First-principles data

## Li3Pd (space group #225)
derived from the RPA on formation and cohesion (on PBEsol's orbitals) results
ΔEf per Li atom (RPA): -0.36 eV